Simulation summary

## Ca3Pd7Al2 (R-3m)
r²SCAN results
volume of the conventional unit cell (hexagonal axes, 36 atoms): 661.7 Å³